First-principles data

* tetragonal F$_{5}$Fr$_{2}$Tl in P4/mmm: r²SCAN principal EFG component V$_{zz}$ at the Fr site 12.8 ×10²¹ V/m², EFG asymmetry parameter η at the Fr site 0.49, principal EFG component V$_{zz}$ at the Tl site 22.7 ×10²¹ V/m², EFG asymmetry parameter η at the Tl site 0.00
* monoclinic CrFe$_{2}$Rh$_{2}$ in C2/c: r²SCAN Cr magnetic moment -2.97 μB, Fe magnetic moment 3.11 μB, Rh magnetic moment 0.51 μB
* C16H12O5S in P-1: r2SCAN+rVV10 ΔE$_{f}$ -0.21 eV atom⁻¹
* ScPd6Au in P4/mmm: r²SCAN unscreened Drude plasma energy 4.87 eV, unscreened plasma energy (minimum over polarisation directions) 4.42 eV, lowest plasmon energy 8.48 eV, solar-weighted absorptance of an optically thick sample 37 %, daylight transmittance of a 10 nm film 18 %, spectral extent of optical hyperbolicity 0.00 eV